Pd9Fe2Sb (P4/mmm) was studied in DFT-r2SCAN, where its distance to the convex hull equals 26 meV per atom, its cohesive energy equals 4.29 eV atom⁻¹, its electronic DOS g(EF) equals 0.56 per eV per atom, its bare Sommerfeld coefficient equals 15.8 mJ/(mol K²), its calculated density equals 10.98 g/cc and its formation enthalpy with spin-orbit coupling equals -0.218 eV atom⁻¹. Within r²SCAN+rVV10, Ag3ZrBr2Cl6 (C2/m) is found to have a distance to the convex hull of 27 meV per atom, a cohesive energy of 3.38 eV atom⁻¹, an electronic DOS g(EF) of 0.56 per eV per atom, a bare Sommerfeld coefficient of 16.0 mJ/(mol K²) and a calculated density of 4.35 g/cc. Pt2AsO6 (P42/mnm) was studied in DFT-r2SCAN, where its distance to the convex hull equals 76 meV per atom, its cohesive energy equals 4.24 eV atom⁻¹, its electronic DOS g(EF) equals 0.16 per eV per atom, its bare Sommerfeld coefficient equals 3.33 mJ/(mol K²), its calculated density equals 9.65 g/cc and its formation enthalpy with spin-orbit coupling equals -0.782 eV atom⁻¹. Ni6Sc3Si2 (Im-3m) was studied in DFT-r2SCAN, where its distance to the convex hull equals 16 meV per atom, its cohesive energy equals 5.19 eV atom⁻¹, its electronic DOS g(EF) equals 0.38 per eV per atom, its bare Sommerfeld coefficient equals 9.9 mJ/(mol K²) and its calculated density equals 6.04 g/cc. GaZn5Pt6 (Immm) was studied in DFT-r2SCAN, where its distance to the convex hull equals 4 meV per atom, its cohesive energy equals 4.33 eV atom⁻¹, its electronic DOS g(EF) equals 0.18 per eV per atom, its bare Sommerfeld coefficient equals 5.0 mJ/(mol K²), its calculated density equals 15.24 g/cc and its formation enthalpy with spin-orbit coupling equals -0.608 eV atom⁻¹. Pt3Ni3Fe2 (Pmmm) was studied in DFT-r2SCAN, where its distance to the convex hull equals 8 meV per atom, its cohesive energy equals 5.31 eV atom⁻¹, its electronic DOS g(EF) equals 0.56 per eV per atom, its bare Sommerfeld coefficient equals 10.48 mJ/(mol K²), its calculated density equals 14.04 g/cc and its formation enthalpy with spin-orbit coupling equals -0.257 eV atom⁻¹. RbLuCuTe3 (Cmcm) was studied in r²SCAN+rVV10, where its distance to the convex hull equals 30 meV per atom, its cohesive energy equals 3.88 eV atom⁻¹, its electronic DOS g(EF) equals 0.48 per eV per atom, its bare Sommerfeld coefficient equals 6.84 mJ/(mol K²), its calculated density equals 6.21 g/cc and its formation enthalpy with spin-orbit coupling equals -1.041 eV atom⁻¹. Within DFT-r2SCAN, Pd2CsF6 (Fd-3m) is found to have a distance to the convex hull of 30 meV per atom, a cohesive energy of 3.43 eV atom⁻¹, an electronic DOS g(EF) of 0.17 per eV per atom, a bare Sommerfeld coefficient of 3.69 mJ/(mol K²) and a calculated density of 4.87 g/cc.